formula; space group; theory; result
ordered CdSiAs1.5P0.5; C2, No. 5; DFT-r2SCAN; "mean atoms-in-molecules (AIM) basin volume for Cd 22.0 Å3; mean atoms-in-molecules (AIM) basin volume for Si 12.4 Å3; mean atoms-in-molecules (AIM) basin volume for As 29.5 Å3; mean atoms-in-molecules (AIM) basin volume for P 28.4 Å3"
Ni2PdP; Cmcm; DFT-r2SCAN; "mean atoms-in-molecules (AIM) basin volume for Ni 10.2 Å3; mean atoms-in-molecules (AIM) basin volume for Pd 15.0 Å3; mean atoms-in-molecules (AIM) basin volume for P 11.9 Å3"
PdPt14Sb; Cmmm, No. 65; DFT-r2SCAN; "mean atoms-in-molecules (AIM) basin volume for Pd 14.2 Å3; mean atoms-in-molecules (AIM) basin volume for Pt 15.9 Å3; mean atoms-in-molecules (AIM) basin volume for Sb 14.7 Å3"
CuNiMnTe3; P21/m, No. 11; r2SCAN+rVV10; "mean atoms-in-molecules (AIM) basin volume for Cu 13.9 Å3; mean atoms-in-molecules (AIM) basin volume for Ni 12.5 Å3; mean atoms-in-molecules (AIM) basin volume for Mn 12.1 Å3; mean atoms-in-molecules (AIM) basin volume for Te 32.8 Å3"
BaPb2GeCl8; P2/m, No. 10; r2SCAN+rVV10; "mean atoms-in-molecules (AIM) basin volume for Ba 26.0 Å3; mean atoms-in-molecules (AIM) basin volume for Pb 23.7 Å3; mean atoms-in-molecules (AIM) basin volume for Ge 17.6 Å3; mean atoms-in-molecules (AIM) basin volume for Cl 29.7 Å3"
YHfRhIr; F-43m; DFT-r2SCAN; "mean atoms-in-molecules (AIM) basin volume for Y 13.1 Å3; mean atoms-in-molecules (AIM) basin volume for Hf 13.9 Å3; mean atoms-in-molecules (AIM) basin volume for Rh 21.6 Å3; mean atoms-in-molecules (AIM) basin volume for Ir 25.6 Å3"
Zr3NbC4; Cmmm; DFT-r2SCAN; "mean atoms-in-molecules (AIM) basin volume for Zr 11.3 Å3; mean atoms-in-molecules (AIM) basin volume for Nb 11.4 Å3; mean atoms-in-molecules (AIM) basin volume for C 13.8 Å3"
K2CeMnO4; P2/m; r2SCAN+U; "mean atoms-in-molecules (AIM) basin volume for K 18.1 Å3; mean atoms-in-molecules (AIM) basin volume for Ce 15.8 Å3; mean atoms-in-molecules (AIM) basin volume for Mn 11.2 Å3; mean atoms-in-molecules (AIM) basin volume for O 15.2 Å3"
BaGa2Sn6; P4/mmm; DFT-r2SCAN; "mean atoms-in-molecules (AIM) basin volume for Ba 28.6 Å3; mean atoms-in-molecules (AIM) basin volume for Ga 23.9 Å3; mean atoms-in-molecules (AIM) basin volume for Sn 28.1 Å3"
TlLuSiS4; P212121, No. 19; DFT-r2SCAN; "mean atoms-in-molecules (AIM) basin volume for Tl 32.8 Å3; mean atoms-in-molecules (AIM) basin volume for Lu 14.1 Å3; mean atoms-in-molecules (AIM) basin volume for Si 5.3 Å3; mean atoms-in-molecules (AIM) basin volume for S 29.8 Å3"
Na2PuSe3; C2/m, No. 12; r2SCAN+rVV10; "mean atoms-in-molecules (AIM) basin volume for Na 9.6 Å3; mean atoms-in-molecules (AIM) basin volume for Pu 19.9 Å3; mean atoms-in-molecules (AIM) basin volume for Se 38.0 Å3"
Ba7In2P2; Cmmm, No. 65; DFT-r2SCAN; "mean atoms-in-molecules (AIM) basin volume for Ba 36.2 Å3; mean atoms-in-molecules (AIM) basin volume for In 62.9 Å3; mean atoms-in-molecules (AIM) basin volume for P 43.1 Å3"
La2MnN4; Pnma; DFT-r2SCAN; "mean atoms-in-molecules (AIM) basin volume for La 18.7 Å3; mean atoms-in-molecules (AIM) basin volume for Mn 7.5 Å3; mean atoms-in-molecules (AIM) basin volume for N 13.9 Å3"
NbNiRhIr; Pmmm, No. 47; DFT-r2SCAN; "mean atoms-in-molecules (AIM) basin volume for Nb 11.7 Å3; mean atoms-in-molecules (AIM) basin volume for Ni 11.2 Å3; mean atoms-in-molecules (AIM) basin volume for Rh 15.2 Å3; mean atoms-in-molecules (AIM) basin volume for Ir 17.6 Å3"
Y7BBr12; R-3, No. 148; r2SCAN+rVV10; "mean atoms-in-molecules (AIM) basin volume for Y 16.2 Å3; mean atoms-in-molecules (AIM) basin volume for B 26.2 Å3; mean atoms-in-molecules (AIM) basin volume for Br 35.9 Å3"
Mg3Ag2Al; P4/mmm; DFT-r2SCAN; "mean atoms-in-molecules (AIM) basin volume for Mg 6.3 Å3; mean atoms-in-molecules (AIM) basin volume for Ag 30.1 Å3; mean atoms-in-molecules (AIM) basin volume for Al 30.9 Å3"
Y3Co4B4N3; I4/mmm; DFT-r2SCAN; "mean atoms-in-molecules (AIM) basin volume for Y 12.7 Å3; mean atoms-in-molecules (AIM) basin volume for Co 11.6 Å3; mean atoms-in-molecules (AIM) basin volume for B 6.6 Å3; mean atoms-in-molecules (AIM) basin volume for N 13.4 Å3"
Ra3Cu2H8; R-3m; DFT-r2SCAN; "mean atoms-in-molecules (AIM) basin volume for Ra 30.2 Å3; mean atoms-in-molecules (AIM) basin volume for Cu 16.9 Å3; mean atoms-in-molecules (AIM) basin volume for H 10.1 Å3"
FrLiAt2; P4/nmm, No. 129; r2SCAN+rVV10; "mean atoms-in-molecules (AIM) basin volume for Fr 46.9 Å3; mean atoms-in-molecules (AIM) basin volume for Li 4.3 Å3; mean atoms-in-molecules (AIM) basin volume for At 62.3 Å3"
YbIr6Si4; P-6m2, No. 187; DFT-r2SCAN; "mean atoms-in-molecules (AIM) basin volume for Yb 14.0 Å3; mean atoms-in-molecules (AIM) basin volume for Ir 18.6 Å3; mean atoms-in-molecules (AIM) basin volume for Si 8.9 Å3"
Ti4GeC2S; P-6m2, No. 187; DFT-r2SCAN; "mean atoms-in-molecules (AIM) basin volume for Ti 9.0 Å3; mean atoms-in-molecules (AIM) basin volume for Ge 22.2 Å3; mean atoms-in-molecules (AIM) basin volume for C 13.3 Å3; mean atoms-in-molecules (AIM) basin volume for S 18.4 Å3"
ScZr5In3; P63/mcm, No. 193; DFT-r2SCAN; "mean atoms-in-molecules (AIM) basin volume for Sc 14.2 Å3; mean atoms-in-molecules (AIM) basin volume for Zr 19.7 Å3; mean atoms-in-molecules (AIM) basin volume for In 29.9 Å3"
MoNi9Si2; P4/mmm, No. 123; DFT-r2SCAN; "mean atoms-in-molecules (AIM) basin volume for Mo 12.6 Å3; mean atoms-in-molecules (AIM) basin volume for Ni 10.6 Å3; mean atoms-in-molecules (AIM) basin volume for Si 11.1 Å3"
UAsSe; P4/nmm, No. 129; DFT-r2SCAN; "mean atoms-in-molecules (AIM) basin volume for U 20.4 Å3; mean atoms-in-molecules (AIM) basin volume for As 22.2 Å3; mean atoms-in-molecules (AIM) basin volume for Se 26.8 Å3"
Mg3In3Ga2; C2/m, No. 12; DFT-r2SCAN; "mean atoms-in-molecules (AIM) basin volume for Mg 8.1 Å3; mean atoms-in-molecules (AIM) basin volume for In 33.0 Å3; mean atoms-in-molecules (AIM) basin volume for Ga 24.6 Å3"
Mg3Hf5; Pmm2, No. 25; DFT-r2SCAN; "mean atoms-in-molecules (AIM) basin volume for Mg 9.4 Å3; mean atoms-in-molecules (AIM) basin volume for Hf 29.8 Å3"
Ca2Pt3AuAl4; P-4m2; DFT-r2SCAN; "mean atoms-in-molecules (AIM) basin volume for Ca 13.7 Å3; mean atoms-in-molecules (AIM) basin volume for Pt 34.9 Å3; mean atoms-in-molecules (AIM) basin volume for Au 28.0 Å3; mean atoms-in-molecules (AIM) basin volume for Al 7.7 Å3"
SrRh2Ga2; I4/mmm; DFT-r2SCAN; "mean atoms-in-molecules (AIM) basin volume for Sr 18.2 Å3; mean atoms-in-molecules (AIM) basin volume for Rh 21.6 Å3; mean atoms-in-molecules (AIM) basin volume for Ga 17.4 Å3"
C18H17IO3; P21, No. 4; r2SCAN+rVV10; "mean atoms-in-molecules (AIM) basin volume for C 9.5 Å3; mean atoms-in-molecules (AIM) basin volume for H 6.3 Å3; mean atoms-in-molecules (AIM) basin volume for O 15.6 Å3; mean atoms-in-molecules (AIM) basin volume for I 47.9 Å3"
CaFe2O4-type BaDy2S4; -; r2SCAN+rVV10; "mean atoms-in-molecules (AIM) basin volume for Ba 25.6 Å3; mean atoms-in-molecules (AIM) basin volume for Dy 15.7 Å3; mean atoms-in-molecules (AIM) basin volume for S 30.1 Å3"
Co3OF5; Pmn21, No. 31; r2SCAN+U; "mean atoms-in-molecules (AIM) basin volume for Co 8.7 Å3; mean atoms-in-molecules (AIM) basin volume for O 13.1 Å3; mean atoms-in-molecules (AIM) basin volume for F 12.4 Å3"
ErPtAl; Pnma, No. 62; DFT-r2SCAN; "mean atoms-in-molecules (AIM) basin volume for Er 15.4 Å3; mean atoms-in-molecules (AIM) basin volume for Pt 33.0 Å3; mean atoms-in-molecules (AIM) basin volume for Al 8.9 Å3"